Simulation summary

strontium copper palladium chloride (Sr₂CuPdCl₈) [Fmmm] / PET-OMat-S+D3(BJ) (machine-learned potential) (remark: not the ground state) / bulk modulus: 38 GPa